BaAlSi (P6̄m2) by optB88-vdW → heat of formation -0.54 eV atom⁻¹